DFT results

Compound, Space group, System, Functional, Remark, Result
NaLiCdO2, P3m1, (11-20)-plane biaxial strain: +3%, DFT (r2SCAN), -, E_strained − E_unstrained 8.413 meV/atom; ⟨σ∥⟩ (tension positive) 3.517 GPa
Zr3Pd4Bi2Sb2, I-42m, "(100) surface, ending in 2 Pd over Zr3Bi2Sb2, from the bulk band edges", hybrid DFT (HSE06), -, E_vac − E_CBM 3.58 eV
K2AgAuTe2, P-6m2, -, r2SCAN+rVV10, -, "u_rms,∥c(Te, 298 K) 0.162 Å; root-mean-square displacement of tellurium perpendicular to the c axis at 298 K 0.107 Å"
YHfF7, P21, p-type transport, r2SCAN + spin-orbit coupling, "The holes are so heavy that they may hop rather than move in bands, which the calculation assumes", 600 K Seebeck coefficient when doped to 1e+18 carriers per cubic centimeter 803 uV/K; 600 K Seebeck coefficient when doped to 1e+19 carriers per cubic centimeter 604 uV/K; 600 K Seebeck coefficient when doped to 1e+20 carriers per cubic centimeter 406 uV/K; 600 K Seebeck coefficient when doped to 1e+21 carriers per cubic centimeter 205 uV/K
MoN2F4, P-1, "+1.6% uniaxial deformation along [100], cell otherwise fixed", r2SCAN+rVV10, "doubtful: a control may not isolate what it is meant to, or may not be quite as described", E_strained − E_unstrained 1.712 meV/atom; uniaxial stress σ (positive in tension) 2.205 GPa
CaPbCu4O6, P21/m, -, DFT-PBEsol, "doubtful: the k-mesh, or the interpolation on it, may be too coarse", Voigt–Reuss–Hill shear modulus 22.96 GPa; aggregate Young's modulus Y (VRH) 61.92 GPa
TiTa3O6, R-3, -, r2SCAN+U, -, shortest Ti–O bond length 1.87 Å; shortest Ta–O bond length 2.04 Å
Lu2Ti4O11, C2/c, "zirconium substitutional on lutetium, growth conditions giving the lowest defect formation energy", r2SCAN with HSE06 band edges, further charges may be stable, formation energy at the VBM for charge state +1 -3.63 eV; formation energy at the VBM for charge state 0 0.52 eV